Simulation summary

Zn2Al2S5 (P2_1) was studied in r2SCAN, where its static dielectric constant equals 8.